First-principles data

We ran r2SCAN meta-GGA on TlRu2O4(AsO4) (C2) and found that its unit-cell volume (Z = 6) is 998.6 Å³.